Simulation summary

Compound & Theory & Remark & Result \\
\hline
melt-quenched amorphous germanium-silicon-antimony-selenium (20 at.% Ge, 16 at.% Si, 7 at.% Sb and 57 at.% Se) & r²SCAN+rVV10 & a learned potential made the glass & harmonic heat capacity (100 K) 0.220 J/(g K); harmonic heat capacity (150 K) 0.267 J/(g K); harmonic heat capacity (200 K) 0.293 J/(g K); harmonic heat capacity (250 K) 0.308 J/(g K); harmonic heat capacity (300 K) 0.318 J/(g K); harmonic heat capacity (400 K) 0.328 J/(g K) \\
melt-quenched amorphous indium-germanium-tellurium (18 at.% In, 30 at.% Ge and 52 at.% Te) & r²SCAN+rVV10 & a learned potential made the glass & harmonic heat capacity (500 K) 0.227 J/(g K); harmonic heat capacity (600 K) 0.228 J/(g K) \\